First-principles data

According to r²SCAN, trigonal BeFe$_7$Hf$_3$Ta (P3m1) has a net magnetic moment of 0.00 μB/formula unit.
According to r²SCAN, AcPtGe (P-6m2) has a magnetic moment of 0.00 μB per formula unit.
At the r2SCAN+rVV10 level, CuSc2O3(TeO3) (Pbcm) shows a total spin moment of 0.00 μB/formula unit.
At the optB86b-vdW level, rhombohedral O$_3$SbTl (R$\bar{3}$) shows a total spin moment per formula unit of 0.00 μB.
According to r²SCAN, tetragonal Au$_2$GaTi$_3$ (P4/mmm) has a total magnetic moment of 0.81 μB/formula unit.
At the r2SCANh level, tetragonal BaLiNbSe$_4$ (I$\bar{4}$) shows a magnetic moment of 0.00 μB/formula unit.
According to PBE, tetragonal Ga$_8$LaMn$_4$ (I4/mmm) (remark: other calculations of this phase find no net moment) has a magnetic moment of 9.07 μB/formula unit.
At the r2SCAN+U level, cubic CeFr$_2$I$_6$Na (Fm$\bar{3}$m) shows a net magnetic moment of 1.0 μB per formula unit.
At the PBE+U level, monoclinic CoCsF$_3$ (C2) (remark: another spin order may be lower) shows a net magnetic moment of 3.0 μB per formula unit.
At the r2SCAN+rVV10 level, rhombohedral CsHoS$_2$ (R$\bar{3}$m) (remark: 4f moments left out) shows a net magnetic moment per formula unit of 0.00 μB.
According to r²SCAN, orthorhombic IrMn$_3$Ti$_4$ (Pmmm) has a magnetic moment of 1.53 μB/formula unit.
According to PBEsol, orthorhombic LiN$_3$Th$_2$ (Immm) has a magnetic moment of 0.00 μB per formula unit.
According to HSE06, cubic Ba$_2$NiO$_6$Rh (Fm$\bar{3}$m) has a magnetic moment of 5.0 μB/formula unit.
At the r2SCAN+rVV10 level, AuBi (P63/mmc) shows a magnetic moment per formula unit of 0.00 μB.
At the r2SCAN+rVV10 level, KMn4AsTe3 (I4mm) shows a magnetic moment of 0.00 μB per formula unit.
According to r²SCAN, tetragonal AlLaSi (I4$_1$md) has a total magnetic moment of 0.00 μB/formula unit.
According to r²SCAN, tetragonal NiTi$_4$Zn$_5$ (P4/mmm) has a magnetic moment of 0.04 μB/formula unit.
At the r²SCAN level, rhombohedral AlCoH$_6$ (R$\bar{3}$) shows a total spin moment per formula unit of 0.00 μB.
At the r2SCANh level, hafnium nickel tin half-Heusler shows a magnetic moment of 0.00 μB per formula unit.
According to AM05, tetragonal AuFeI$_4$ (I$\bar{4}$) (remark: not the ground state) has a magnetic moment per formula unit of 4.80 μB.
According to HSE06, rhombohedral Al$_7$GaLa$_8$O$_{24}$ (R$\bar{3}$) has a total magnetic moment of 0.00 μB/formula unit.
According to r2SCAN+D3(BJ), triclinic C$_{10}$H$_2$CuF$_{12}$O$_4$ (P$\bar{1}$) has a total spin moment per formula unit of 1.00 μB.
According to r2SCAN+U, monoclinic La$_2$MnO$_6$V (P2$_1$/c) has a magnetic moment per formula unit of 6.0 μB.
At the r²SCAN level, TbFe6Sn4 (R-3m) (remark: 4f moments left out; the magnetic order is undecided) shows a magnetic moment of 0.00 μB per formula unit.